| Formula | Symmetry | Functional | Remark | Result |
|---|---|---|---|---|
| BS (boron monosulfide) | P-3m1 | r2SCAN+rVV10 | - | formation enthalpy -0.48 eV per atom |
| L10 GaTi | - | DFT (r2SCAN) | - | electronic density of states near the Fermi level (within about 0.2 eV) 0.612 states/eV per atom; avg. Fermi velocity vF 4.721 10⁵ m/s; free-carrier plasma energy averaged over all directions 5.037 eV; unscreened plasma energy in the basal plane 5.312 eV; c-axis Drude plasma frequency 4.438 eV; directionally averaged resistivity–mean free path product 9.908 10⁻¹⁶ Ω m² |
| Pt2Pd2Ca2As3 | I-4m2 | DFT (PBEsol) | - | PBEsol (∂P/∂T)_V at 300 K 3.19 MPa/K |
| RuGe2 | I4/mmm | DFT (PBE) | doubtful: it includes the strain energy of another functional's geometry | formation enthalpy 0.05 eV per atom |